Simulation summary

compound & space group & system & functional & remark & result \\
\hline
Ta$_2$O$_5$ & C2/m, #12 & for T = 600 K & DFT-r2SCAN & - & median phonon mean free path for heat conduction 6.3 nm; median v$_g$ of heat-carrying phonons 4.1 km/s; thermal-conductivity-weighted median phonon lifetime 1.6 ps \\
C$_{10}$H$_{24}$N$_2$NiO$_6$ & C2, #5 & P = 1 GPa & PBEsol+DMFT & - & largest local d moment surviving at long times in the paramagnet 1.851 μ_B; largest instantaneous d-shell magnetic moment 1.891 μ_B \\
PdN$_2$O$_6$ & P2$_1$/c, #14 & 2D sheet, 2L & optB88-vdW & - & surface IP 7.14 eV \\
Ca2Pd4Sn3Sb & P-4m2 & - & DFT-r2SCAN & - & cell volume per atom 22.5 A^3/atom \\
I4/m Nb4N5(001) on Fm-3m Cu(100) & - & - & r²SCAN+rVV10 & - & ideal work of separation (W$_{sep}$) 1.88 J m-2; smallest cross-interface atomic separation 2.00 Å; contact potential V$_c$ -1.51 eV \\
La$_3$PdGe$_2$ & Pnma, #62 & - & DFT-r2SCAN & - & average Bader charge of La 1.36 e; average Bader charge of Pd -1.05 e; average Bader charge of Ge -1.51 e \\
AgScHfS$_4$ & Imma, #74 & conduction electrons & r²SCAN+SOC & The undoped crystal's own electrons and holes change the coefficient by 10 μV/K or more up to 10¹⁸ per cm³ at 900 K, and the second set's often at heavier doping and lower temperature too. Those values hang on the gap, and on giving electrons and holes the same relaxation time. r2SCAN usually makes a gap too narrow. HSE06 gives these bands a gap of 1.55 eV & (PF/τ)_max (300 K) 7.9 ×10¹⁰ W/(m K² s); (PF/τ)_max (600 K) 26 ×10¹⁰ W/(m K² s); (PF/τ)_max (900 K) 48 ×10¹⁰ W/(m K² s) \\
ScN(100)/TiO$_2$(100) [P4$_2$/mnm] heterostructure & - & - & r²SCAN+rVV10 with HSE06 band edges & - & valence band discontinuity ΔE$_v$ (positive if higher in ScN) 2.93 eV; conduction band discontinuity ΔE$_c$ (positive if higher in ScN) 0.476 eV \\
CrMo2O8 & P-3m1 & on the lattice of WMo2O8 & PBEsol+DMFT & - & largest local d moment surviving at long times in the paramagnet 1.921 μ_B; largest instantaneous d-shell magnetic moment 2.301 μ_B \\
AuIn3O6 & P-1 & - & DFT-r2SCAN & - & pressure derivative of the band gap 36.4 meV/GPa; calculated slope of E$_g$ versus the natural logarithm of volume -6.06 eV; calculated V(∂E$_g$^dir/∂V) -6.29 eV; bulk modulus of elasticity 166 GPa \\
Sr$_4$La$_2$Sb$_3$O$_2$ & I4/mmm, #139 & - & r²SCAN+rVV10 & - & cell volume per atom 29.0 A^3/atom \\
Ba2Sb2O7 & Imma & - & G0W0 from r²SCAN (with r²SCAN's spin-orbit coupling added) & - & minimum vertical band gap from one-shot GW with spin-orbit coupling 3.77 eV; calculated G₀W₀+SOC gap difference E$_g$(direct) − E$_g$(fundamental) 0.39 eV \\